First-principles data

r2SCAN+rVV10 run on SiH4Se (Amm2) finished: energy above hull = 18 meV/atom, cohesive energy = 2.93 eV/atom, density = 1.94 g/cm³
PET-OMat-S (machine-learned potential) run on tetragonal Hf₂Nb₂In (I4/mmm, No. 139) finished: energy of formation = -0.12 eV/atom
r²SCAN run on Mg2Au6Sn (C2/m) finished: mean Bader basin volume (Mg) = 5.7 Å³, mean Bader basin volume (Au) = 22.6 Å³, mean Bader basin volume (Sn) = 17.6 Å³
r²SCAN run on cubic La₃YO₆ (Ia3̄, No. 206), lanthanum 3d core state, reference: fcc lanthanum, in space group 225 finished: initial state part of the shift = -3.89 eV
GGA-PBEsol run on hexagonal Zr₂PbB₂ (P6̄m2, No. 187) finished: net moment = 0.00 μB/atom
r2SCAN+U run on triclinic CaFeV(P₂O₇)₂ (P1, No. 1) finished: mean Bader basin volume (Ca) = 13.3 Å³, mean Bader basin volume (Fe) = 10.3 Å³, mean Bader basin volume (V) = 6.8 Å³, mean Bader basin volume (P) = 2.8 Å³, mean Bader basin volume (O) = 16.0 Å³
HSE06 run on Cu2ZnGeTe4 (I-4), at 3 GPa finished: calculated smallest direct gap = 0.867 eV
HSE06 run on K3BAs2 (C2/c), (110) surface, ending in KAs over K, from the bulk band edges finished: surface electron affinity = 1.22 eV
r2SCAN with HSE06 band edges run on monoclinic Cu₂HfTe₂Se (C2/m, No. 12), Nb atom occupying a Hf lattice site finished: zero phonon line (electron capture at charge +1) = 0.65 eV, relaxation energy (electron capture at charge +1) = 0.10 eV, emission peak if radiative (electron capture at charge +1) = 0.55 eV, emission width at 300 K (electron capture at charge +1) = 0.17 eV
r²SCAN run on Cr2C (P-3m1) finished: field gradient Vzz (Cr) = -1.10 ×10²¹ V/m², field gradient's asymmetry (Cr) = 0.50, quadrupole coupling size (Cr) = 3.98 MHz, highest NQR line (Cr) = 2.07 MHz, field gradient Vzz (C) = 0.45 ×10²¹ V/m², field gradient's asymmetry (C) = 0.26
r²SCAN run on orthorhombic AgTaS₃ (Pnma, No. 62) finished: mean Bader charge (Ag) = 0.43 e, mean Bader charge (Ta) = 2.14 e, mean Bader charge (S) = -0.86 e
r²SCAN run on orthorhombic YCoS₃ (Pnma, No. 62) finished: nearest neighbours (Co–S) = 2.23 Å, nearest neighbours (Y–S) = 2.81 Å
r²SCAN run on tetragonal Ba₃RuO₇ (P4/mbm, No. 127) (remark: has imaginary modes; without LO-TO splitting) finished: top optical phonon = 735 cm-1
r²SCAN run on tetragonal Sc₃Au₂Zn (P4/mmm, No. 123) finished: lowest optical phonon at the zone centre (negative if imaginary) = 53.30 cm⁻¹
HSEsol run on orthorhombic Mg₄La₂PtAg (Amm2, No. 38), (110) slab, 9.7 Å film finished: work function = 3.48 eV
r²SCAN run on tetragonal CuAl₅ (P4/mmm, No. 123) finished: unscreened plasma energy of free electrons = 9.88 eV, least unscreened plasma energy over polarisations = 8.89 eV, lowest plasmon = 16.26 eV, plasmonic quality −ε1/ε2 at 633 nm = 0.79, sunlight absorbed by an opaque piece = 13 %, daylight through a 10 nm film = 8 %
PET-OMat-S (machine-learned potential) run on orthorhombic Hf₂ZrCrN₄ (Pmmm, No. 47) finished: lowest optical phonon at the zone centre (negative if imaginary) = 108.7 cm⁻¹
r²SCAN run on La3Ir4Sn4 (I-43m) finished: net moment = 0.09 μB/atom
r²SCAN run on monoclinic NdTm₃S₆ (P2₁/m, No. 11) finished: elastic constant (C46) = -0.6 GPa
r2SCAN with spin–orbit coupling run on tetragonal CrNi₂Ir (P4/mmm, No. 123) finished: magnetic anisotropy constant = 6.84 MJ/m³, magnetic anisotropy energy = 2.0 meV per magnetic atom, magnetic anisotropy field = 46 T, magnetic hardness parameter = 7.78, bound on the energy product = 28 kJ/m³, spin magnetisation = 0.38 T
r2SCAN+U run on monoclinic Fe₂Nb₂O₇ (C2/m, No. 12) finished: net moment = 0.00 μB/atom
PBEsol+SOC run on monoclinic LaNdAl₂O₂Se₄ (Cm, No. 8) finished: largest spin moment on one atom = 2.911 μB, largest orbital moment on one atom, in size = 2.062 μB
r²SCAN run on orthorhombic Pd₂Ag₂Au₇ (Immm, No. 71) finished: field gradient Vzz (Pd) = 1.80 ×10²¹ V/m², field gradient's asymmetry (Pd) = 0.38, quadrupole coupling size (Pd) = 28.8 MHz, highest NQR line (Pd) = 8.42 MHz, field gradient Vzz (Ag) = 1.86 ×10²¹ V/m²
r²SCAN run on Ti5MnRu6 (Immm) (remark: metallic, and in good metals electrons carry most of the heat) finished: bulk over shear modulus = 2.03, longitudinal sound speed = 6.50 km/s, transverse sound speed = 3.54 km/s, mean sound speed = 3.95 km/s, Debye temperature = 485 K, minimum lattice thermal conductivity = 1.3 W/(m K)